At the DFT-r2SCAN level, ScMnCu4 [F-43m, No. 216] shows an energy above hull of 19 meV/atom, a cohesive energy of 3.98 eV/atom, a states at Fermi level of 0.57 per eV per atom, an unenhanced Sommerfeld coefficient of 8.04 mJ/(mol K²) and a density of 7.09 g/cm³.